We ran HSE06 on N on O's site next to a vacancy of Zn in wurtzite ZnO (P63mc) (remark: N_O–v_Zn(+3) can rearrange into a lower defect; N_O–v_Zn can rearrange into a lower defect) and found that its transition level above valence band (+3/+1) is 1.20 eV and its transition level below conduction band (+3/+1) is 1.33 eV.

When a-Se0.46As0.24Ge0.19Sb0.11 is calculated with r²SCAN with HSE06's shift (remark: a learned potential made the glass; this method failed a lab check: Tauc gap, between like materials), the computed Tauc gap is 1.197 eV.

When monoclinic YCu3Si2 (C2/m) is calculated with r²SCAN, the bulk modulus is 124 GPa.

When a substitutional silver impurity at the silicon site in a-SiN (atomic ratio Si:N = 42.9:57.1) is calculated with HSE06 (remark: this method failed its lab check in oxides; a learned potential made the glass), the standard deviation over sites of the transition level above valence band (0/-1) is 0.34 eV, the standard deviation over sites of the transition level above valence band (-1/-2) is 0.33 eV, the standard deviation over sites of the transition level above valence band (-2/-3) is 0.26 eV and the standard deviation over sites of the transition level above valence band (0/-2) is 0.22 eV.

We ran HSE06 on Ba2SrCdS4 (P2/m) and found that its computed band gap is 2.8 eV.

We ran r²SCAN on tetragonal ordered Sc3In0.25Al0.75 (P4/mmm) and found that its field gradient Vzz (In) is 1.28 ×10²¹ V/m², its field gradient's asymmetry (In) is 0.00, its quadrupole coupling size (In) is 24.0 MHz and its highest NQR line (In) is 4.00 MHz.

We ran r²SCAN on cubic Cs2PaUO6 (Fm-3m) and found that its mean electron effective mass is 2.30 m_e.

We ran PBEsol on InAl4AsSb4 (R3m) and found that its mean electron effective mass is 0.06 m_e.

When orthorhombic LaMg2Al10 (Fmmm) is calculated with r²SCAN, the formation energy is -0.1 eV/atom.

We ran r²SCAN+rVV10 with HSE06 band edges on ZrSe2 on GaTe and found that its electron barrier from the lower sheet into the upper is -1.32 eV.

When the (001) monoclinic La4V5Si4O22 surface (C2/m) (a half-occupied layer of O termination above 2 O and 2 La and, on the other side, a half-occupied layer of O termination above 2 O and 4 V) is calculated with r²SCAN, the mean surface energy is 1.45 J/m² and the mean tensile surface stress averaged over directions is 0.0 N/m.

We ran r²SCAN on tetragonal La2Cu3AuAs4 (P-4m2) and found that its states at the Fermi level per eV per atom of its element (La 5d) is 0.12, its states at the Fermi level per eV per atom of its element (La 4f) is 0.084, its states at the Fermi level per eV per atom of its element (Cu 3d) is 0.054, its states at the Fermi level per eV per atom of its element (Au 5d) is 0.021, its states at the Fermi level per eV per atom of its element (As 4s) is 0.014 and its states at the Fermi level per eV per atom of its element (As 4p) is 0.17.